Computed values

r²SCAN run on cubic RhFr3F6 (space group Fm-3m, No. 225) finished: shortest Rh–F bond length = 1.99 Å, shortest Fr–F bond length = 2.84 Å
r2SCAN+U run on orthorhombic VBaF4 (space group Cmcm, No. 63) finished: shortest V–F bond length = 2.03 Å, shortest Ba–F bond length = 2.64 Å
r²SCAN run on tetragonal Ir6RuCr (space group P4/mmm, No. 123) finished: shortest Cr–Ir bond length = 2.70 Å, shortest Ir–Ir distance = 2.70 Å, shortest Ru–Ir bond length = 2.70 Å
r²SCAN run on orthorhombic In3Pt5 (space group Cmmm, No. 65) finished: shortest Pt–In bond length = 2.73 Å, shortest Pt–Pt distance = 2.85 Å
r2SCAN+rVV10 run on monoclinic NpCu3Rb2F12 (space group C2, No. 5) finished: shortest Cu–F bond length = 1.87 Å, shortest Np–F bond length = 2.20 Å, shortest Rb–F bond length = 2.92 Å
r²SCAN run on monoclinic TiZnSb2O6 (space group Pm, No. 6) finished: shortest Ti–O bond length = 1.79 Å, shortest Zn–O bond length = 1.91 Å, shortest Sb–O bond length = 1.96 Å
r2SCAN+rVV10 run on orthorhombic TcAg3Cl8 (space group C222, No. 21) finished: shortest Tc–Cl bond length = 2.35 Å, shortest Ag–Cl bond length = 2.51 Å
r2SCAN+rVV10 run on Th3P4-type Th3As4 finished: shortest Th–As bond length = 3.02 Å
r2SCAN+U+rVV10 run on trigonal PuMnNaBr6 (space group P-31c, No. 163) finished: shortest Mn–Br bond length = 2.70 Å, shortest Pu–Br bond length = 2.87 Å, shortest Na–Br bond length = 2.95 Å
r²SCAN run on tetragonal Pt2MoMg (space group P4/mmm, No. 123) finished: shortest Mo–Pt bond length = 2.76 Å, shortest Mg–Mg distance = 2.80 Å
r²SCAN run on CaPtP2O7 (space group Imma) finished: shortest P–O bond length = 1.48 Å, shortest Pt–O bond length = 2.04 Å, shortest Ca–O bond length = 2.27 Å
r²SCAN run on BaLaCuS3 (space group Pnma) finished: shortest Cu–S bond length = 2.33 Å, shortest La–S bond length = 2.84 Å, shortest Ba–S bond length = 3.13 Å
r²SCAN run on orthorhombic Ir3Y2Si5 (space group Ibam, No. 72) finished: shortest Ir–Si bond length = 2.33 Å, shortest Y–Si bond length = 2.94 Å
r2SCAN+U run on cubic Mn3B7O13Cl finished: shortest B–O bond length = 1.43 Å, shortest Mn–O bond length = 2.11 Å, shortest Mn–Cl bond length = 3.06 Å
r²SCAN run on Y3Cu2In (space group P4/mmm) finished: shortest Y–Cu bond length = 3.00 Å, shortest Y–In bond length = 3.27 Å
r2SCAN+rVV10 run on monoclinic Bi3Sb2 (space group Cm, No. 8) finished: shortest Bi–Sb bond length = 2.99 Å, shortest Bi–Bi distance = 3.06 Å
r²SCAN run on La4Co2Sn5 (space group C2/m) finished: shortest Co–Sn bond length = 2.61 Å, shortest La–Co bond length = 3.22 Å, shortest La–Sn bond length = 3.23 Å
r²SCAN run on tetragonal CuPd6Mo (space group P4/mmm, No. 123) finished: shortest Mo–Pd bond length = 2.72 Å, shortest Pd–Pd distance = 2.72 Å, shortest Pd–Cu bond length = 2.75 Å
r²SCAN run on Ba2Pt7O18 (space group P-1) finished: shortest Pt–O bond length = 1.93 Å, shortest Ba–O bond length = 2.73 Å
r²SCAN run on monoclinic Al2Zn3Ag2 (space group C2/m, No. 12) finished: shortest Zn–Zn distance = 2.54 Å, shortest Zn–Al bond length = 2.64 Å, shortest Ag–Zn bond length = 2.73 Å
r²SCAN run on Ag2IrO4 (space group C2/m) finished: shortest Ir–O bond length = 1.86 Å, shortest Ag–O bond length = 2.12 Å
r²SCAN run on Ta7Cu10Ga34 (space group Cmmm) finished: shortest Cu–Ga bond length = 2.48 Å, shortest Ta–Ga bond length = 2.61 Å
r²SCAN run on cubic Sn4Pt3U3 (space group I-43d, No. 220) finished: shortest Pt–Sn bond length = 2.75 Å, shortest U–Pt bond length = 3.00 Å
r²SCAN run on cubic BiAg4Sb (space group F-43m, No. 216) finished: shortest Ag–Ag distance = 2.82 Å, shortest Ag–Bi bond length = 3.31 Å, shortest Ag–Sb bond length = 3.31 Å